Calculated properties

Li2MoO3(TeO3) [P21/c]; r2SCAN meta-GGA; one-dimensional rms displacement of Li atoms at 0 K: 0.089 Å; one-dimensional rms displacement of Mo atoms at 0 K: 0.035 Å; one-dimensional rms displacement of Te atoms at 0 K: 0.034 Å; one-dimensional rms displacement of O atoms at 0 K: 0.061 Å
gallium iodate (Ga(IO3)3) [P63]; r2SCAN meta-GGA; one-dimensional rms displacement of Ga atoms at 0 K: 0.040 Å; one-dimensional rms displacement of I atoms at 0 K: 0.036 Å; one-dimensional rms displacement of O atoms at 0 K: 0.063 Å
Co2Si [Pnma]; r2SCAN meta-GGA; one-dimensional rms displacement of Co atoms at 0 K: 0.038 Å; one-dimensional rms displacement of Si atoms at 0 K: 0.047 Å
bismuth selenite (Bi2(SeO3)3) [P21/c]; r2SCAN meta-GGA; one-dimensional rms displacement of Bi atoms at 0 K: 0.035 Å; one-dimensional rms displacement of Se atoms at 0 K: 0.041 Å; one-dimensional rms displacement of O atoms at 0 K: 0.066 Å
Ba2GaSbO [P21/m]; r²SCAN+rVV10; one-dimensional rms displacement of Ba atoms at 0 K: 0.041 Å; one-dimensional rms displacement of Ga atoms at 0 K: 0.047 Å; one-dimensional rms displacement of Sb atoms at 0 K: 0.041 Å; one-dimensional rms displacement of O atoms at 0 K: 0.064 Å
yttrium thiophosphate (YPS4) [I41/acd]; r2SCAN meta-GGA; one-dimensional rms displacement of Y atoms at 0 K: 0.043 Å; one-dimensional rms displacement of P atoms at 0 K: 0.047 Å; one-dimensional rms displacement of S atoms at 0 K: 0.056 Å
CaPtSn [Pnma]; r2SCAN meta-GGA; one-dimensional rms displacement of Ca atoms at 0 K: 0.052 Å; one-dimensional rms displacement of Pt atoms at 0 K: 0.034 Å; one-dimensional rms displacement of Sn atoms at 0 K: 0.037 Å
GaCrS3 [Pnma]; r2SCAN meta-GGA; one-dimensional rms displacement of Ga atoms at 0 K: 0.044 Å; one-dimensional rms displacement of Cr atoms at 0 K: 0.042 Å; one-dimensional rms displacement of S atoms at 0 K: 0.050 Å
Ca2AlSbO6 [P21/c]; r2SCAN meta-GGA; one-dimensional rms displacement of Ca atoms at 0 K: 0.047 Å; one-dimensional rms displacement of Al atoms at 0 K: 0.043 Å; one-dimensional rms displacement of Sb atoms at 0 K: 0.027 Å; one-dimensional rms displacement of O atoms at 0 K: 0.054 Å
Cs2Zr(IO3)6 [R-3]; r2SCAN meta-GGA; one-dimensional rms displacement of Cs atoms at 0 K: 0.046 Å; one-dimensional rms displacement of Zr atoms at 0 K: 0.037 Å; one-dimensional rms displacement of I atoms at 0 K: 0.038 Å; one-dimensional rms displacement of O atoms at 0 K: 0.070 Å
Cr2VMoO6 [R3]; r²SCAN+U; one-dimensional rms displacement of Cr atoms at 0 K: 0.036 Å; one-dimensional rms displacement of V atoms at 0 K: 0.037 Å; one-dimensional rms displacement of Mo atoms at 0 K: 0.031 Å; one-dimensional rms displacement of O atoms at 0 K: 0.051 Å
PbFCl-type strontium fluorobromide; r2SCAN meta-GGA; one-dimensional rms displacement of Sr atoms at 0 K: 0.043 Å; one-dimensional rms displacement of Br atoms at 0 K: 0.048 Å; one-dimensional rms displacement of F atoms at 0 K: 0.063 Å
MgNi2O3 [P-3m1]; r²SCAN+U; one-dimensional rms displacement of Mg atoms at 0 K: 0.047 Å; one-dimensional rms displacement of Ni atoms at 0 K: 0.037 Å; one-dimensional rms displacement of O atoms at 0 K: 0.052 Å
PbPdF4 [I4/mcm]; r2SCAN meta-GGA; one-dimensional rms displacement of Pb atoms at 0 K: 0.036 Å; one-dimensional rms displacement of Pd atoms at 0 K: 0.039 Å; one-dimensional rms displacement of F atoms at 0 K: 0.069 Å
Ba2CrWO6 [I4/mmm]; r²SCAN+U; one-dimensional rms displacement of Ba atoms at 0 K: 0.036 Å; one-dimensional rms displacement of Cr atoms at 0 K: 0.041 Å; one-dimensional rms displacement of W atoms at 0 K: 0.026 Å; one-dimensional rms displacement of O atoms at 0 K: 0.060 Å
NiSnO3 [R3c]; r²SCAN+U; one-dimensional rms displacement of Ni atoms at 0 K: 0.038 Å; one-dimensional rms displacement of Sn atoms at 0 K: 0.029 Å; one-dimensional rms displacement of O atoms at 0 K: 0.052 Å
RbNdTe2 [R-3m]; r²SCAN+rVV10; one-dimensional rms displacement of Rb atoms at 0 K: 0.053 Å; one-dimensional rms displacement of Nd atoms at 0 K: 0.039 Å; one-dimensional rms displacement of Te atoms at 0 K: 0.041 Å
GaGeSe3 [P-31m]; r²SCAN+rVV10; one-dimensional rms displacement of Ga atoms at 0 K: 0.050 Å; one-dimensional rms displacement of Ge atoms at 0 K: 0.042 Å; one-dimensional rms displacement of Se atoms at 0 K: 0.044 Å
Ba3YIrO6 [R-3c]; r2SCAN meta-GGA; one-dimensional rms displacement of Ba atoms at 0 K: 0.035 Å; one-dimensional rms displacement of Y atoms at 0 K: 0.034 Å; one-dimensional rms displacement of Ir atoms at 0 K: 0.027 Å; one-dimensional rms displacement of O atoms at 0 K: 0.058 Å
YNiGe3 [Cmmm]; r2SCAN meta-GGA; one-dimensional rms displacement of Y atoms at 0 K: 0.038 Å; one-dimensional rms displacement of Ni atoms at 0 K: 0.041 Å; one-dimensional rms displacement of Ge atoms at 0 K: 0.042 Å
La6MgGe2S14 [P3]; r2SCAN meta-GGA; one-dimensional rms displacement of La atoms at 0 K: 0.037 Å; one-dimensional rms displacement of Mg atoms at 0 K: 0.059 Å; one-dimensional rms displacement of Ge atoms at 0 K: 0.040 Å; one-dimensional rms displacement of S atoms at 0 K: 0.053 Å